Computed values

| compound | space group | system | theory | remark | result |
|---|---|---|---|---|---|
| α-quartz SiO2 | P3221 | C on Si's site next to interstitial O | r2SCAN meta-GGA | C_Si–O_i(-2) is lower with its parts further apart | pairing energy for C(Si)^{0} + O(i)^{2-} -> (C(Si)–O(i))^{2-} (isolated defects minus complex) 0.30 eV |
| monoclinic HfO2 | P21/c | C on O's site next to interstitial Li | HSE06 hybrid DFT | C_O–Li_i(+5) may not be converged | pairing energy for C(O)^{4+} + Li(i)^{+} -> (C(O)–Li(i))^{5+} (isolated defects minus complex) -0.46 eV |